Calculated properties

MgTiO₂ (space group P6₃/mmc, hexagonal); r2SCAN, harmonic; first phonon band gap edge ratio from r2SCAN (upper/lower, 1 when there is no gap) 1; DFT-r2SCAN zero point energy 75.6 meV/atom; harmonic vibrational entropy at 298 K from r2SCAN 52.4 J/(mol K)
Ba5Al6O14 (space group Cmc21); r2SCAN, harmonic; first phonon band gap edge ratio from r2SCAN (upper/lower, 1 when there is no gap) 1.06; DFT-r2SCAN zero point energy 69.9 meV/atom; harmonic vibrational entropy at 298 K from r2SCAN 508 J/(mol K)
NbSiO₄ (space group I4₁/amd, tetragonal); harmonic phonons (r2SCAN, with PBEsol+U's Born charges); first phonon band gap edge ratio from r2SCAN (upper/lower, 1 when there is no gap) 1.02; DFT-r2SCAN zero point energy 89.8 meV/atom; harmonic vibrational entropy at 298 K from r2SCAN 85.2 J/(mol K); harmonic heat capacity at 298 K by r2SCAN 98.4 J/(mol K)
cotunnite-type ZrO2 (space group Pnma); r2SCAN, harmonic; first phonon band gap edge ratio from r2SCAN (upper/lower, 1 when there is no gap) 1; DFT-r2SCAN zero point energy 71.5 meV/atom; harmonic vibrational entropy at 298 K from r2SCAN 49.8 J/(mol K); vs measured: ZrO2 (phase not stated): standard entropy 12.03 cal/(mol K) (298 K)